Calculated properties

Li6PO5I in F-43m; rSCAN; conventional cell volume 589.3 Å³; number of formula units Z 4; volume per atom 11.33 Å³
ZnNaAs in P-6m2; LDA; volume of the unit cell 63.85 Å³; number of atoms in the cell 3; volume per atom 21.28 Å³
Mn4DySi2 in P42/mnm; r2SCAN; cell volume V (Z = 2) 222.9 Å³
ZnCdSeS in Pm; PBEsol; unit cell volume (8 atoms) 187.7 Å³; volume per atom 23.46 Å³
MoNbKO6 in P21/m; r2SCAN; volume of the conventional unit cell (18 atoms) 248.4 Å³
TlCr in Fd-3m; r2SCAN; unit cell volume 347.2 Å³; number of atoms in the cell 16
V6MnGe in Pm-3; r2SCAN; unit cell volume (8 atoms) 104.7 Å³
CdMg4S5 in I-4m2; PET-OMAD-S (machine-learned potential); unit cell volume 459.3 Å³; number of formula units Z 2; volume per atom 22.96 Å³